DFT results

DFT (r2SCAN) predicts that MnGe2 in I4/mcm has a volume of the unit cell of 182.4 Å³, a number of atoms in the cell of 12 and a volume per atom of 15.20 Å³.